We ran r²SCAN+rVV10 on MgBeTe2 (space group Pmn21) and found that its electron density of states mass is 0.40 m_e, its effective density of conduction states at 300 K is 6.5e+18 per cm³, its distance to the next conduction band is 0.72 eV, its hole mass is 0.58 m_e, its hole density of states mass is 1.1 m_e and its effective density of valence states at 300 K is 2.9e+19 per cm³.
We ran r²SCAN+rVV10 on Cl5K2P (space group I4mm, no. 107) and found that its electron density of states mass is 1.8 m_e, its effective density of conduction states at 300 K is 6.2e+19 per cm³, its distance to the next conduction band is 0.94 eV, its hole mass is 2.1 m_e, its hole density of states mass is 5.7 m_e and its effective density of valence states at 300 K is 3.4e+20 per cm³.
We ran r²SCAN+U on GaO4VZn (space group C2/m, no. 12) and found that its electron density of states mass is 3.8 m_e, its effective density of conduction states at 300 K is 1.9e+20 per cm³, its distance to the next conduction band of its spin is 0.71 eV, its hole mass is 11 m_e, its hole density of states mass is 16 m_e and its effective density of valence states at 300 K is 1.6e+21 per cm³.
We ran r²SCAN+rVV10 on LuRbSe2 (space group R-3m, no. 166) and found that its electron density of states mass is 1.3 m_e, its effective density of conduction states at 300 K is 3.6e+19 per cm³, its distance to the next conduction band is 2.23 eV, its hole mass is 0.66 m_e, its hole density of states mass is 1.4 m_e and its effective density of valence states at 300 K is 4.1e+19 per cm³.
When Gd2Mo2O7 (space group I41/a, no. 88) is calculated with r²SCAN+U, the electron density of states mass is 1.1 m_e, the effective density of conduction states at 300 K is 2.8e+19 per cm³, the distance to the next conduction band of its spin is 0.40 eV, the distance to the conduction bottom of the other spin is 1.30 eV, the hole mass is 1.8 m_e and the hole density of states mass is 3.6 m_e.
We ran r²SCAN on ErP3Zn3 (space group P63/mmc, no. 194) and found that its electron density of states mass is 2.4 m_e, its effective density of conduction states at 300 K is 9.1e+19 per cm³, its distance to the next conduction band is 0.00 eV, its hole mass is 0.43 m_e, its hole density of states mass is 0.72 m_e and its effective density of valence states at 300 K is 1.5e+19 per cm³.
When half-Heusler FeNbSb is calculated with r²SCAN, the electron density of states mass is 0.75 m_e, the effective density of conduction states at 300 K is 1.6e+19 per cm³, the distance to the next conduction band is 0.51 eV, the hole mass is 1.0 m_e, the hole density of states mass is 4.1 m_e and the effective density of valence states at 300 K is 2.1e+20 per cm³.
When Li2ZrCl6 (space group R-3) is calculated with r²SCAN+rVV10, the electron density of states mass is 11 m_e, the effective density of conduction states at 300 K is 9.5e+20 per cm³, the distance to the next conduction band is 0.01 eV, the hole mass is 1.7 m_e, the hole density of states mass is 3.6 m_e and the effective density of valence states at 300 K is 1.7e+20 per cm³.
We ran r²SCAN on CaIn4MgS8 (space group R3m, no. 160) and found that its electron density of states mass is 0.15 m_e, its effective density of conduction states at 300 K is 1.5e+18 per cm³, its distance to the next conduction band is 0.98 eV, its hole mass is 2.0 m_e, its hole density of states mass is 1.8 m_e and its effective density of valence states at 300 K is 6e+19 per cm³.
We ran r²SCAN on Rb2NiPd2S4 (space group Fmmm) and found that its electron density of states mass is 1.7 m_e, its effective density of conduction states at 300 K is 5.5e+19 per cm³, its distance to the next conduction band is 0.43 eV, its hole mass is 18 m_e, its hole density of states mass is 16 m_e and its effective density of valence states at 300 K is 1.6e+21 per cm³.
We ran r²SCAN on half-Heusler NiSbTm and found that its electron density of states mass is 2.7 m_e, its effective density of conduction states at 300 K is 1.1e+20 per cm³, its distance to the next conduction band is 1.97 eV, its hole mass is 0.31 m_e, its hole density of states mass is 0.95 m_e and its effective density of valence states at 300 K is 2.3e+19 per cm³.
We ran r²SCAN+U on Nb2NiO6 (space group P-1, no. 2) and found that its electron density of states mass is 3.8 m_e, its effective density of conduction states at 300 K is 1.8e+20 per cm³, its distance to the next conduction band of its spin is 0.00 eV, its distance to the conduction bottom of the other spin is 0.16 eV, its hole mass is 11 m_e and its hole density of states mass is 7.4 m_e.
When O4Sc4Se3 (space group Amm2, no. 38) is calculated with r²SCAN, the electron density of states mass is 1.2 m_e, the effective density of conduction states at 300 K is 3.4e+19 per cm³, the distance to the next conduction band is 0.84 eV, the hole mass is 0.46 m_e, the hole density of states mass is 0.69 m_e and the effective density of valence states at 300 K is 1.4e+19 per cm³.
When F3Na2O4SSb (space group Cmce, no. 64) is calculated with r²SCAN, the electron density of states mass is 4.3 m_e, the effective density of conduction states at 300 K is 2.2e+20 per cm³, the distance to the next conduction band is 0.00 eV, the hole mass is 9.2 m_e, the hole density of states mass is 7.1 m_e and the effective density of valence states at 300 K is 4.8e+20 per cm³.
When AsLiSe2 (space group P1, no. 1) is calculated with r²SCAN, the electron density of states mass is 0.76 m_e, the effective density of conduction states at 300 K is 1.7e+19 per cm³, the distance to the next conduction band is 0.28 eV, the hole mass is 0.56 m_e, the hole density of states mass is 0.84 m_e and the effective density of valence states at 300 K is 1.9e+19 per cm³.
We ran r²SCAN on F3Pu (space group P63/mmc, no. 194) and found that its electron density of states mass is 17 m_e, its effective density of conduction states at 300 K is 1.7e+21 per cm³, its distance to the next conduction band of its spin is 0.00 eV, its distance to the conduction bottom of the other spin is 1.73 eV, its hole mass is 46 m_e and its hole density of states mass is 28 m_e.
We ran r²SCAN on CaGe3Se4 (space group Pm) and found that its electron density of states mass is 1.5 m_e, its effective density of conduction states at 300 K is 4.4e+19 per cm³, its distance to the next conduction band is 0.08 eV, its hole mass is 0.28 m_e, its hole density of states mass is 0.28 m_e and its effective density of valence states at 300 K is 3.7e+18 per cm³.
We ran r²SCAN+U on Li4O6TaV (space group C2, no. 5) and found that its electron density of states mass is 3.6 m_e, its effective density of conduction states at 300 K is 1.7e+20 per cm³, its distance to the next conduction band of its spin is 0.90 eV, its hole mass is 23 m_e, its hole density of states mass is 20 m_e and its effective density of valence states at 300 K is 2.2e+21 per cm³.
When Cm2GeBr2 (space group P-3m1, no. 164) is calculated with r²SCAN+rVV10, the electron density of states mass is 0.72 m_e, the effective density of conduction states at 300 K is 1.5e+19 per cm³, the distance to the next conduction band of its spin is 0.00 eV, the hole mass is 1.5 m_e, the hole density of states mass is 2.7 m_e and the effective density of valence states at 300 K is 1.1e+20 per cm³.
When FeIrO6Y (space group P-31c, no. 163) is calculated with r²SCAN+U, the electron density of states mass is 1.4 m_e, the effective density of conduction states at 300 K is 4e+19 per cm³, the distance to the next conduction band of its spin is 0.23 eV, the distance to the conduction bottom of the other spin is 1.23 eV, the hole mass is 3.1 m_e and the hole density of states mass is 5.8 m_e.
When K2Hg3Ge2Se8 (space group Aea2) is calculated with r²SCAN+rVV10, the electron density of states mass is 0.31 m_e, the effective density of conduction states at 300 K is 4.4e+18 per cm³, the distance to the next conduction band is 0.56 eV, the hole mass is 0.77 m_e, the hole density of states mass is 0.73 m_e and the effective density of valence states at 300 K is 1.6e+19 per cm³.
We ran r²SCAN on KHoCr2O8 (space group P-3m1) and found that its electron density of states mass is 4.4 m_e, its effective density of conduction states at 300 K is 2.3e+20 per cm³, its distance to the next conduction band is 0.00 eV, its hole mass is 3.2 m_e, its hole density of states mass is 5.2 m_e and its effective density of valence states at 300 K is 3e+20 per cm³.
When AgCl5RbY (space group C2/c, no. 15) is calculated with r²SCAN+rVV10, the electron density of states mass is 0.70 m_e, the effective density of conduction states at 300 K is 1.5e+19 per cm³, the distance to the next conduction band is 0.37 eV, the hole mass is 3.4 m_e, the hole density of states mass is 2.7 m_e and the effective density of valence states at 300 K is 1.1e+20 per cm³.
We ran r²SCAN+U on Cl5O2U2 (space group Cmmm, no. 65) and found that its electron density of states mass is 7.6 m_e, its effective density of conduction states at 300 K is 5.2e+20 per cm³, its distance to the next conduction band of its spin is 0.94 eV, its hole mass is 4.2 m_e, its hole density of states mass is 8.7 m_e and its effective density of valence states at 300 K is 6.5e+20 per cm³.
When AgF5Zr (space group Immm, no. 71) is calculated with r²SCAN, the electron density of states mass is 0.69 m_e, the effective density of conduction states at 300 K is 1.4e+19 per cm³, the distance to the next conduction band is 0.22 eV, the hole mass is 3.1 m_e, the hole density of states mass is 7.8 m_e and the effective density of valence states at 300 K is 5.5e+20 per cm³.
When Ba3CaO9Pu2 (space group P-3m1, no. 164) is calculated with r²SCAN, the electron density of states mass is 23 m_e, the effective density of conduction states at 300 K is 2.8e+21 per cm³, the distance to the next conduction band of its spin is 0.53 eV, the hole mass is 12 m_e, the hole density of states mass is 13 m_e and the effective density of valence states at 300 K is 1.2e+21 per cm³.
When Cs2MnTiTe4 (space group Fddd) is calculated with r²SCAN+rVV10, the electron density of states mass is 1.6 m_e, the effective density of conduction states at 300 K is 4.9e+19 per cm³, the distance to the next conduction band of its spin is 0.00 eV, the distance to the conduction bottom of the other spin is 0.39 eV, the hole mass is 0.89 m_e and the hole density of states mass is 1.0 m_e.
When Li3ScP2 (space group P-3m1) is calculated with r²SCAN, the electron density of states mass is 1.2 m_e, the effective density of conduction states at 300 K is 3.2e+19 per cm³, the distance to the next conduction band is 1.76 eV, the hole mass is 0.32 m_e, the hole density of states mass is 0.48 m_e and the effective density of valence states at 300 K is 8.3e+18 per cm³.
When Co3FeLa4O12 (space group P-1, no. 2) is calculated with r²SCAN+U, the electron density of states mass is 3.2 m_e, the effective density of conduction states at 300 K is 1.4e+20 per cm³, the distance to the next conduction band of its spin is 0.03 eV, the distance to the conduction bottom of the other spin is 0.88 eV, the hole mass is 1.0 m_e and the hole density of states mass is 1.6 m_e.
When Cl6NaPbTl (space group P-31c, no. 163) is calculated with r²SCAN+rVV10, the electron density of states mass is 7.0 m_e, the effective density of conduction states at 300 K is 4.7e+20 per cm³, the distance to the next conduction band is 0.00 eV, the hole mass is 6.4 m_e, the hole density of states mass is 16 m_e and the effective density of valence states at 300 K is 1.6e+21 per cm³.
When Br8Pa2Rb (space group P-1, no. 2) is calculated with r²SCAN+rVV10, the electron density of states mass is 3.0 m_e, the effective density of conduction states at 300 K is 1.3e+20 per cm³, the distance to the next conduction band of its spin is 0.32 eV, the distance to the conduction bottom of the other spin is 1.02 eV, the hole mass is 5.6 m_e and the hole density of states mass is 5.6 m_e.
We ran r²SCAN+rVV10 on Br6CaCsPu (space group P-31c, no. 163) and found that its electron density of states mass is 12 m_e, its effective density of conduction states at 300 K is 1.1e+21 per cm³, its distance to the next conduction band of its spin is 0.00 eV, its distance to the conduction bottom of the other spin is 1.67 eV, its hole density of states mass is 22 m_e and its effective density of valence states at 300 K is 2.5e+21 per cm³.